glassy ZrSiO4, Hf substituting for Zr (HfZr) by HSE06 (remark: this method missed its lab check; a learned potential made the glass) → site-to-site standard deviation of the vertical transition level (+1 → 0) relative to the valence band maximum 0.25 eV
amorphous Si3N4, Pt on Si's site by HSE06 (remark: this method missed its lab check in oxides; a learned potential made the glass) → site-to-site standard deviation of the vertical transition level (0 → -1) relative to the valence band maximum 0.65 eV, site-to-site standard deviation of the vertical transition level (-1 → -2) relative to the valence band maximum 0.63 eV, site-to-site standard deviation of the vertical transition level (-2 → -1) relative to the valence band maximum 0.29 eV, site-to-site standard deviation of the vertical transition level (-3 → -2) relative to the valence band maximum 0.44 eV
glassy ZrO2, Lu substituting for Zr (LuZr) by HSE06 (remark: this method missed its lab check; a learned potential made the glass; only 2 of 6 sites gave a value) → site-to-site standard deviation of the vertical transition level (-1 → 0) relative to the valence band maximum 0.03 eV
glassy SnO2, Cu substituting for Sn (CuSn) by HSE06 (remark: this method missed its lab check; a learned potential made the glass; only 3 of 6 sites gave a value; often inside a band) → site-to-site standard deviation of the vertical transition level (-3 → -2) relative to the valence band maximum 0.10 eV
glassy Si2N2O, H substituting for O (HO) by HSE06 (remark: this method missed its lab check in oxides; a learned potential made the glass; only 2 of 6 sites gave a value) → site-to-site standard deviation of the vertical transition level (+1 → 0) relative to the valence band maximum 0.30 eV
amorphous LaAlO3, Ti on La's site by HSE06 (remark: this method missed its lab check; a learned potential made the glass) → site-to-site standard deviation of the vertical transition level (+1 → 0) relative to the valence band maximum 0.14 eV, site-to-site standard deviation of the vertical transition level (0 → +1) relative to the valence band maximum 0.16 eV, site-to-site standard deviation of the vertical transition level (-1 → 0) relative to the valence band maximum 0.13 eV
glassy GeO2, holes trapped by the film itself by HSE06 (remark: this method missed its lab check; a learned potential made the glass) → site-to-site standard deviation of the vertical transition level (+1 → 0) relative to the valence band maximum 0.25 eV
glassy InGaZnO4, N substituting for O (NO) by HSE06 (remark: this method missed its lab check; a learned potential made the glass; only 3 of 6 sites gave a value) → site-to-site standard deviation of the vertical transition level (0 → +1) relative to the valence band maximum 0.11 eV